DFT results

Compound & Symmetry & Case & Functional & Remark & Energy of cleavage [J m-2] \\
\hline
CaPS3 & C2/m & sheet, 1 layer & rev-vdW-DF2 & - & 0.23 \\
NbCoTe2 & Cmce & two-dimensional (2D) nanosheet, 1-layer & r²SCAN+D3(BJ) & - & 0.50 \\
TiSe2 & R-3m & two-dimensional (2D) nanosheet, 2L & r²SCAN+D3(BJ) & - & 0.40 \\
SrI2 & R-3m & two-dimensional (2D) nanosheet, 3L & HSE06+D3 & - & 0.11 \\
RhNi3Se8 & P-3m1 & two-dimensional (2D) nanosheet, 2L & r²SCAN+D3(BJ) & - & 0.68 \\
MoSSe & Pmmn & sheet, 4 layers & r²SCAN+D3(BJ)-ATM & - & 0.33 \\
TaPt2S2Se4 & Cm & sheet, 2 layers & r²SCAN+D3(BJ) & - & 0.49 \\
SiSe & Cmc21 & two-dimensional (2D) nanosheet, 2L & HSE06+D3 & doubtful & 0.19 \\